- CaRhF₅ (C2/c, #15), p-type transport: HSE06 + SOC (remark: The holes are so heavy that they may hop rather than move in bands, which the calculation assumes) thermoelectric power (TEP) at 900 K with doping of 1e+18 per cubic centimetre 840 μV K⁻¹, thermoelectric power (TEP) at 900 K with doping of 1e+19 per cubic centimetre 642 μV K⁻¹, thermoelectric power (TEP) at 900 K with doping of 1e+20 per cubic centimetre 443 μV K⁻¹, thermoelectric power (TEP) at 900 K with doping of 1e+21 per cubic centimetre 244 μV K⁻¹
- PrRu₂Ge₂ (I4/mmm, #139): r2SCAN meta-GGA ħω_p (intraband, unscreened) 4.42 eV, lowest of the three principal unscreened plasma energies 3.63 eV, lowest plasmon energy 15.17 eV, α_s (opaque sample) 50 %, luminous transmittance T_lum for a 10 nm thin film 30 %, hyperbolic spectral bandwidth Δ(ħω) 0.00 eV
- PtAlTe (P21/c): r2SCAN+rVV10 volume per atom 21 Å^3/atom
- Li8OsO6 (P-1), 189Os Mössbauer spectrum: r2SCAN meta-GGA osmium isomer shift δ_IS (rel. to Ir-189 source) 0.99 mm/s
- Rh₅Al₆ (Immm, #71), (100)-oriented surface, Rh₅Al₆ termination above Rh₅Al₆: r2SCAN meta-GGA E_vac − E_F 4.8 eV
- MnZrF₆ (R3̄, #148), using the MnVF₆ cell parameters: PBEsol+DMFT largest paramagnetic-state d-shell local moment at long times 4.897 μB, largest equal-time local magnetic moment of any d shell 4.907 μB
- MgB₂SeS₃ (Cm, #8): optPBE-vdW wavenumber of the lowest-lying optical phonon at the Brillouin zone centre (negative if imaginary) 79.97 1/cm
- Rb2MgHF3 (Immm): r2SCAN shifted to the HSE06 gap zero-frequency electronic refractive index 1.50, high-frequency dielectric constant ε_∞ 2.25, refractive index n (λ = 589 nm) 1.51, long-wavelength birefringence 0.009, Δn(589 nm) 0.010, ν_d 65
- Ni3Mn2Nb(PO4)6 (P1): r2SCAN+U convex hull distance ΔE_hull 117 meV per atom, mass per unit volume 3.63 g cm⁻³
- Cu₃PSe₄ (I4̄2m, #121), Sb_P, 1-in-5 replacement: r2SCAN+D3(BJ) substitution energy E_sub 0.0 eV
- CoAgCu₅ (R3m, #160), (112̄0)-oriented surface, 5.2 Å thick film: r2SCAN meta-GGA magnetic moment per atom 0.3 μB/atom
- Mn₄GaC (I422, #97): DFT (PBEsol) (remark: not the ground state; doubtful) wavenumber of the lowest-lying optical phonon at the Brillouin zone centre (negative if imaginary) -109.5 1/cm
- In₂Te₂S (Cc, #9): AMSET without the carriers' screening of phonons (r2SCAN's bands fitted to HSE06's, with spin-orbit coupling) AMSET-calculated hole mobility μ_h at 600 K 9 cm² V⁻¹ s⁻¹, AMSET-calculated p-type power factor maximized over carrier concentration at 600 K 6.3 μW/(cm K²), AMSET-predicted Seebeck coefficient α at n_h = 10¹⁹ cm⁻³ and T = 600 K 388 μV K⁻¹, maximum p-type thermoelectric figure of merit at 600 K (assumed κ_L) 0.29, μ_h (AMSET, 600 K, second-best axis) 8 cm² V⁻¹ s⁻¹, Fröhlich scattering rate for holes in the pristine material at 600 K 221.3 per ps
- CmBN₂ (R3̄c, #167): r2SCAN meta-GGA ΔE to next VB (same spin) 0.00 eV
- CuGaCr₄S₈ (F4̄3m, #216): r2SCAN and HSE06 static dielectric constant κ 10
- Pt₅Ag₆ (C2/m, #12), (001)-oriented surface, 13.3 Å thick film: PET-OMAD-S (machine-learned potential) γ_surf 1.4 J/m2
- Sr₂PdGe₂ (C2/m, #12): r2SCAN meta-GGA mean imaginary dielectric constant ε₂ due to interband transitions at wavelengths of 800 to 2500 nm 17
- Li2PbNpBr8 (P-1): r2SCAN+U convex hull distance ΔE_hull 32 meV per atom, mass per unit volume 4.56 g cm⁻³
- Ca₂Zn (I4/mcm, #140): r2SCAN meta-GGA 450 nm reflectance 70 %, 550 nm reflectance 83 %, 633 nm reflectance 84 %, 650 nm reflectance 83 %
- LaZr4Se8 (R-3m): r2SCAN+rVV10 Im ε_inter at ħω = 3 eV 3.7, Im ε_inter at ħω = 5 eV 8.7
- CdSnSeO₆ (P312, #149): DFT (PBEsol) volume per atom 12 Å^3/atom
- CaAg₈Al₄ (I4/mmm, #139): r2SCAN meta-GGA mean atoms-in-molecules (AIM) basin volume for Ca 13.9 Å3, mean atoms-in-molecules (AIM) basin volume for Ag 21.1 Å3, mean atoms-in-molecules (AIM) basin volume for Al 12.0 Å3
- Mg4MnO5 (C2/m): r2SCAN+U c_V(298 K) 0.820 J g⁻¹ K⁻¹
- CaZnSi (P6₃/mmc, #194): r2SCAN meta-GGA magnitude of the Zn quadrupole coupling constant 35.5 MHz, highest-frequency Zn NQR line 10.7 MHz, principal EFG component V_zz at the Si site -0.06 ×10²¹ V/m², asymmetry parameter of the electric field gradient at Si 0.00
- ordered MgPb₃Te₂.₅S₀.₅Se (P1, #1): MACE-MPA-0 (machine-learned potential) transverse sound velocity v_t of the polycrystalline aggregate 1.499 km s⁻¹, Debye temperature from elastic constants 156.7 K
- Li₅NiF₈ (Cmmm, #65): r2SCAN+U valence band edge splitting ΔE_v between spin channels 0.83 eV, energy separation between the spin-up and spin-down conduction band minima 1.49 eV
- CuTlS₂ (P4̄m2, #115): r2SCANh (remark: doubtful: the k-points may have missed a band edge, or a crossing of bands) calculated direct band gap 0.273 eV
- Ta₂Mo (I4/mmm, #139): r2SCAN meta-GGA elastic stiffness C11 356 GPa, elastic stiffness C12 154 GPa, elastic stiffness C13 161 GPa, elastic stiffness C33 342 GPa, elastic stiffness C44 40.3 GPa, elastic stiffness C66 40.9 GPa
- Hf₂Ti₂Al₃ (P6/mmm, #191), under uniaxial strain of +3% in the [11̄00] direction, other dimensions fixed: WC electronic DOS in a window of about ±0.2 eV centered on the Fermi energy 0.514 states/eV per atom
- a-Al₂O₃-SrO (43.9 mol% Al₂O₃, balance SrO): r2SCAN with HSE06's shift (remark: a learned potential made the glass) calculated Tauc-plot optical bandgap 5.241 eV, n(633 nm) 1.684
- BaIn₂Se₄ (Fddd, #70), Tm_In, Wyckoff site 32h, x = 0.09, y = 0.3, z = 0.25: r2SCAN+rVV10 with HSE06 band edges ZPL for capture of a valence-band hole (initial charge state -2) 2.16 eV, reorganization energy for hole capture by the q = -2 defect 0.51 eV, average phonon energy for hole capture in charge state -2 15 meV, lower limit of the Huang-Rhys parameter for hole capture at q = -2 33.7, classical barrier for nonradiative hole capture in charge state -2 1.31 eV, free-to-bound emission peak (radiative hole capture, initial q = -2) 1.64 eV
- AuSeO₃ (P1̄, #2): HSE06 hybrid DFT calculated bandgap energy 2.3 eV